Calculations on BaSrHfZrO₆ (space group P4/nmm, No. 129) with MACE-MPA-0+D3(BJ) (machine-learned potential) (remark: doubtful: the cell and its end members may not have kept one structure) yield an energy of mixing from BaSrHf2O6 and BaSrZr2O6 in the P4/mmm structure of 0.509 meV/atom.